Computed values

As2 S2 Se1 [No. 160]; HSE06+D3; cell volume (hexagonal axes): 315.3 Å³; number of atoms in the cell: 15
Nb1 P1 [No. 225]; PBE; cell volume (Z = 4): 130.4 Å³
B1 NaCl; PBEsol; cell volume: 175.5 Å³; number of atoms in the cell: 8
C4 Si3 W1 [No. 156]; PET-MAD-S 1.6 (machine-learned potential); cell volume (8 atoms): 87.02 Å³
Hf1 Pt1 S4 [No. 12]; PBE+D3(BJ); cell volume: 241.7 Å³; number of atoms in the cell: 12
Ca3 Nb1 O8 V1 [No. 8]; r2SCAN; cell volume: 362.3 Å³; number of atoms in the cell: 26
BaIn2Te4 [I-4]; r2SCAN+rVV10; cell volume (14 atoms): 537.6 Å³
Br1 Cl5 In1 Li2 Rb1 [No. 1]; PBEsol; cell volume (Z = 1): 279.5 Å³